Simulation summary

Pd7SnAs2Te2 in I4/mmm was studied in DFT (r2SCAN), where its ħω_p (intraband, unscreened) equals 4.60 eV, its minimum unscreened plasma energy over polarizations equals 1.31 eV, its energy of the lowest-lying plasmon equals 15.27 eV, its −ε1/ε2 at 633 nm equals 0.58, its αs (opaque sample) equals 32 % and its visible light transmittance of a 10 nm film equals 23 %.

Ag2AuBi in P4/mmm was studied in DFT (r2SCAN), where its ħω_p (intraband, unscreened) equals 7.62 eV, its minimum unscreened plasma energy over polarizations equals 7.07 eV, its energy of the lowest-lying plasmon equals 10.28 eV, its −ε1/ε2 at 633 nm equals 0.85, its αs (opaque sample) equals 27 % and its visible light transmittance of a 10 nm film equals 28 %.

the V-W-Mo compound V4W3Mo4 in I4/mmm was studied in DFT (r2SCAN), where its ħω_p (intraband, unscreened) equals 6.34 eV, its minimum unscreened plasma energy over polarizations equals 5.61 eV, its energy of the lowest-lying plasmon equals 11.85 eV, its −ε1/ε2 at 633 nm equals 0.07, its αs (opaque sample) equals 35 % and its visible light transmittance of a 10 nm film equals 17 %.

the nickel gallium germanide NiGaGe in F-43m was studied in DFT (r2SCAN), where its ħω_p (intraband, unscreened) equals 7.38 eV, its energy of the lowest-lying plasmon equals 16.73 eV, its αs (opaque sample) equals 35 %, its visible light transmittance of a 10 nm film equals 26 % and its average interband ε₂ between 800 and 2500 nm equals 14.

Within DFT (r2SCAN), Ca2LaCu2Al7 in R-3m is found to have a ħω_p (intraband, unscreened) of 4.01 eV, a minimum unscreened plasma energy over polarizations of 3.30 eV, an energy of the lowest-lying plasmon of 13.58 eV, a −ε1/ε2 at 633 nm of 0.24, an αs (opaque sample) of 36 % and a visible light transmittance of a 10 nm film of 20 %.

Within DFT (r2SCAN), W3Mo in Cmmm is found to have a ħω_p (intraband, unscreened) of 7.58 eV, a minimum unscreened plasma energy over polarizations of 7.51 eV, an energy of the lowest-lying plasmon of 15.71 eV, an αs (opaque sample) of 37 %, a visible light transmittance of a 10 nm film of 16 % and a bandwidth of hyperbolic dispersion of 0.00 eV.

Within r2SCAN+rVV10, the lanthanum iridium palladium telluride La8Ir3PdTe4 in R-3m is found to have a ħω_p (intraband, unscreened) of 3.42 eV, a minimum unscreened plasma energy over polarizations of 3.33 eV, an energy of the lowest-lying plasmon of 12.30 eV, an αs (opaque sample) of 61 %, a visible light transmittance of a 10 nm film of 42 % and a bandwidth of hyperbolic dispersion of 0.00 eV.

Within DFT (r2SCAN), the Y-Ir compound Y3Ir in Pnma is found to have a ħω_p (intraband, unscreened) of 1.77 eV, a minimum unscreened plasma energy over polarizations of 1.68 eV, an energy of the lowest-lying plasmon of 12.85 eV, a −ε1/ε2 at 633 nm of 0.11, an αs (opaque sample) of 46 % and a visible light transmittance of a 10 nm film of 32 %.

Zr2ZnSb3 in P-4m2 was studied in DFT (r2SCAN), where its ħω_p (intraband, unscreened) equals 3.69 eV, its minimum unscreened plasma energy over polarizations equals 2.37 eV, its energy of the lowest-lying plasmon equals 16.68 eV, its αs (opaque sample) equals 50 %, its visible light transmittance of a 10 nm film equals 31 % and its bandwidth of hyperbolic dispersion equals 0.00 eV.

the Ca-Sc-Pt-Zn compound CaScPt2Zn in I-4m2 was studied in DFT (r2SCAN), where its ħω_p (intraband, unscreened) equals 4.11 eV, its minimum unscreened plasma energy over polarizations equals 3.78 eV, its energy of the lowest-lying plasmon equals 11.37 eV, its αs (opaque sample) equals 47 %, its visible light transmittance of a 10 nm film equals 37 % and its bandwidth of hyperbolic dispersion equals 0.00 eV.

Within DFT (r2SCAN), the Ca-Cu-Ga compound CaCu6Ga4 in P-6m2 is found to have a ħω_p (intraband, unscreened) of 5.88 eV, a minimum unscreened plasma energy over polarizations of 5.30 eV, an energy of the lowest-lying plasmon of 13.99 eV, a −ε1/ε2 at 633 nm of 0.99, an αs (opaque sample) of 26 % and a visible light transmittance of a 10 nm film of 31 %.

the calcium lanthanum rhodium nitride CaLaRh2N2 in P-4m2 was studied in DFT (r2SCAN), where its ħω_p (intraband, unscreened) equals 4.73 eV, its minimum unscreened plasma energy over polarizations equals 0.96 eV, its energy of the lowest-lying plasmon equals 12.28 eV, its αs (opaque sample) equals 44 %, its visible light transmittance of a 10 nm film equals 33 % and its bandwidth of hyperbolic dispersion equals 0.10 eV.

the scandium zirconium phosphide Sc5ZrP6 in C2/m was studied in DFT (r2SCAN), where its ħω_p (intraband, unscreened) equals 3.71 eV, its minimum unscreened plasma energy over polarizations equals 3.63 eV, its energy of the lowest-lying plasmon equals 17.88 eV, its αs (opaque sample) equals 58 %, its visible light transmittance of a 10 nm film equals 31 % and its bandwidth of hyperbolic dispersion equals 0.00 eV.

the Ca-Sc-Cu compound CaSc2Cu3 in P4/mmm was studied in DFT (r2SCAN), where its ħω_p (intraband, unscreened) equals 4.76 eV, its minimum unscreened plasma energy over polarizations equals 3.08 eV, its energy of the lowest-lying plasmon equals 12.13 eV, its −ε1/ε2 at 633 nm equals 0.52, its αs (opaque sample) equals 39 % and its visible light transmittance of a 10 nm film equals 51 %.

Within DFT (r2SCAN), the yttrium platinum aluminum germanide YPtAl4Ge2 in R-3m is found to have a ħω_p (intraband, unscreened) of 3.68 eV, a minimum unscreened plasma energy over polarizations of 2.58 eV, an energy of the lowest-lying plasmon of 16.42 eV, an αs (opaque sample) of 51 %, a visible light transmittance of a 10 nm film of 20 % and a bandwidth of hyperbolic dispersion of 0.00 eV.

Within DFT (r2SCAN), the Ca-Zn compound CaZn2 in P63/mmc is found to have a ħω_p (intraband, unscreened) of 4.66 eV, a minimum unscreened plasma energy over polarizations of 4.57 eV, an energy of the lowest-lying plasmon of 11.45 eV, a −ε1/ε2 at 633 nm of 0.78, an αs (opaque sample) of 30 % and a visible light transmittance of a 10 nm film of 24 %.

CaGa3Al4 in P4/mmm was studied in DFT (r2SCAN), where its ħω_p (intraband, unscreened) equals 4.90 eV, its minimum unscreened plasma energy over polarizations equals 2.43 eV, its energy of the lowest-lying plasmon equals 13.90 eV, its −ε1/ε2 at 633 nm equals 0.10, its αs (opaque sample) equals 36 % and its visible light transmittance of a 10 nm film equals 14 %.

the Sc-Cu-Zn compound ScCu2Zn10 in Fmmm was studied in DFT (r2SCAN), where its ħω_p (intraband, unscreened) equals 5.44 eV, its minimum unscreened plasma energy over polarizations equals 5.10 eV, its energy of the lowest-lying plasmon equals 12.61 eV, its −ε1/ε2 at 633 nm equals 0.27, its αs (opaque sample) equals 32 % and its visible light transmittance of a 10 nm film equals 22 %.

the samarium ruthenium boride SmRu2B2 in Fddd was studied in DFT (r2SCAN), where its ħω_p (intraband, unscreened) equals 2.90 eV, its minimum unscreened plasma energy over polarizations equals 1.95 eV, its energy of the lowest-lying plasmon equals 15.88 eV, its αs (opaque sample) equals 48 %, its visible light transmittance of a 10 nm film equals 22 % and its bandwidth of hyperbolic dispersion equals 0.01 eV.

Within DFT (r2SCAN), C15 Laves phase GdRu2 is found to have a ħω_p (intraband, unscreened) of 4.81 eV, an energy of the lowest-lying plasmon of 10.23 eV, a −ε1/ε2 at 633 nm of 0.42, an αs (opaque sample) of 33 %, a visible light transmittance of a 10 nm film of 16 % and an average interband ε₂ between 800 and 2500 nm of 47.

Within DFT (r2SCAN), the iron germanide Fe2Ge in I4/mmm is found to have a ħω_p (intraband, unscreened) of 6.42 eV, a minimum unscreened plasma energy over polarizations of 6.31 eV, an energy of the lowest-lying plasmon of 19.44 eV, a −ε1/ε2 at 633 nm of 0.21, an αs (opaque sample) of 37 % and a visible light transmittance of a 10 nm film of 27 %.

Within DFT (r2SCAN), the Pt-In-Ga compound PtInGa in P-62m is found to have a ħω_p (intraband, unscreened) of 5.76 eV, a minimum unscreened plasma energy over polarizations of 5.61 eV, an energy of the lowest-lying plasmon of 14.02 eV, a −ε1/ε2 at 633 nm of 1.0, an αs (opaque sample) of 25 % and a visible light transmittance of a 10 nm film of 28 %.

the Sr-Mg-Ag compound Sr2Mg3Ag2 in C2/m was studied in DFT (r2SCAN), where its ħω_p (intraband, unscreened) equals 4.55 eV, its minimum unscreened plasma energy over polarizations equals 3.87 eV, its energy of the lowest-lying plasmon equals 8.67 eV, its −ε1/ε2 at 633 nm equals 1.1, its αs (opaque sample) equals 26 % and its visible light transmittance of a 10 nm film equals 39 %.

Within DFT (r2SCAN), the strontium indium silicide Sr2InSi2 in Cmmm is found to have a ħω_p (intraband, unscreened) of 4.27 eV, a minimum unscreened plasma energy over polarizations of 4.00 eV, an energy of the lowest-lying plasmon of 11.85 eV, a −ε1/ε2 at 633 nm of 0.13, an αs (opaque sample) of 50 % and a visible light transmittance of a 10 nm film of 39 %.

the Hf-Ta-Ni compound Hf2TaNi in P4/mmm was studied in DFT (r2SCAN), where its ħω_p (intraband, unscreened) equals 3.75 eV, its minimum unscreened plasma energy over polarizations equals 3.02 eV, its energy of the lowest-lying plasmon equals 18.83 eV, its −ε1/ε2 at 633 nm equals 0.37, its αs (opaque sample) equals 36 % and its visible light transmittance of a 10 nm film equals 20 %.

the scandium zirconium arsenide ScZr4As5 in Immm was studied in DFT (r2SCAN), where its ħω_p (intraband, unscreened) equals 4.84 eV, its minimum unscreened plasma energy over polarizations equals 4.12 eV, its energy of the lowest-lying plasmon equals 18.28 eV, its αs (opaque sample) equals 48 %, its visible light transmittance of a 10 nm film equals 39 % and its bandwidth of hyperbolic dispersion equals 0.00 eV.

Within DFT (r2SCAN), the La-Mg-Rh compound LaMg9Rh2 in I41/amd is found to have a ħω_p (intraband, unscreened) of 2.80 eV, an energy of the lowest-lying plasmon of 11.27 eV, a −ε1/ε2 at 633 nm of 0.54, an αs (opaque sample) of 32 %, a visible light transmittance of a 10 nm film of 28 % and a bandwidth of hyperbolic dispersion of 0.00 eV.

Within DFT (r2SCAN), the Ag-Au compound Ag5Au in Amm2 is found to have a ħω_p (intraband, unscreened) of 8.45 eV, a minimum unscreened plasma energy over polarizations of 8.09 eV, a −ε1/ε2 at 633 nm of 5.0, an αs (opaque sample) of 12 %, a visible light transmittance of a 10 nm film of 55 % and a bandwidth of hyperbolic dispersion of 0.00 eV.

Within DFT (r2SCAN), the barium indium aluminum germanide Ba3InAlGe2 in Imm2 is found to have a ħω_p (intraband, unscreened) of 2.04 eV, a minimum unscreened plasma energy over polarizations of 0.61 eV, an energy of the lowest-lying plasmon of 10.21 eV, an αs (opaque sample) of 59 %, a visible light transmittance of a 10 nm film of 30 % and a bandwidth of hyperbolic dispersion of 0.22 eV.

Within DFT (r2SCAN), the praseodymium nickel silicide PrNi9Si2 in I41/amd is found to have a ħω_p (intraband, unscreened) of 2.85 eV, a minimum unscreened plasma energy over polarizations of 2.26 eV, an energy of the lowest-lying plasmon of 15.71 eV, a −ε1/ε2 at 633 nm of 0.47, an αs (opaque sample) of 33 % and a visible light transmittance of a 10 nm film of 21 %.

Within DFT (r2SCAN), the calcium zinc gallium germanide Ca2Zn3GaGe4 in P-4m2 is found to have a ħω_p (intraband, unscreened) of 5.00 eV, a minimum unscreened plasma energy over polarizations of 0.97 eV, an energy of the lowest-lying plasmon of 14.01 eV, an αs (opaque sample) of 40 %, a visible light transmittance of a 10 nm film of 18 % and a bandwidth of hyperbolic dispersion of 0.84 eV.

Within DFT (r2SCAN), Mg3Pt4Ga4 in Immm is found to have a ħω_p (intraband, unscreened) of 4.79 eV, a minimum unscreened plasma energy over polarizations of 4.73 eV, an energy of the lowest-lying plasmon of 15.07 eV, a −ε1/ε2 at 633 nm of 0.85, an αs (opaque sample) of 31 % and a visible light transmittance of a 10 nm film of 30 %.